{"formula": "Cu1 La6 Se5", "sg": "C2/m", "xc": "r2SCAN+rVV10", "energy above hull [meV/atom]": 20, "cohesive energy [eV/atom]": 5.48, "states at Fermi level [per eV per atom]": 0.56, "unenhanced Sommerfeld coefficient [mJ/(mol K²)]": 16.0, "density [g/cm³]": 6.35}
{"formula": "NbMo2Se4Te2", "sg": "P-6m2", "case": "+1.6% uniaxial strain along [11-20], other dimensions held", "xc": "PBEsol+DMFT", "electronic heat capacity coefficient γ [mJ/(mol K²)]": 18.378}
{"formula": "Ni1 Sb2 Sn1", "sg": "P3m1", "xc": "PBEsol+DMFT", "electronic heat capacity coefficient γ [mJ/(mol K²)]": 5.952}
{"formula": "Hf1 Mo1 Si4 Ti4", "sg": "P4/m", "xc": "PBEsol+DMFT", "electronic heat capacity coefficient γ [mJ/(mol K²)]": 12.51}
{"formula": "Rh1 Si2 Ta2", "sg": "P4/mbm", "xc": "PBEsol+DMFT", "electronic heat capacity coefficient γ [mJ/(mol K²)]": 7.085}
{"formula": "B4 Co3 Mn1", "sg": "Pm", "xc": "r2SCAN", "energy above hull [meV/atom]": 56, "cohesive energy [eV/atom]": 5.55, "states at Fermi level [per eV per atom]": 0.44, "unenhanced Sommerfeld coefficient [mJ/(mol K²)]": 8.32, "density [g/cm³]": 7.30}
{"formula": "Co1 Ir1 Ru1 W1", "sg": "Pmmm", "xc": "PBEsol+DMFT", "electronic heat capacity coefficient γ [mJ/(mol K²)]": 5.092}
{"formula": "ScTaP", "sg": "Pnma", "xc": "r2SCAN", "isochoric heat capacity (50 K) [J/(mol K)]": 10.8, "isochoric heat capacity (100 K) [J/(mol K)]": 34.8, "isochoric heat capacity (200 K) [J/(mol K)]": 59.1, "isochoric heat capacity (298 K) [J/(mol K)]": 66.9, "isochoric heat capacity (600 K) [J/(mol K)]": 72.6, "isochoric heat capacity (1000 K) [J/(mol K)]": 74.1}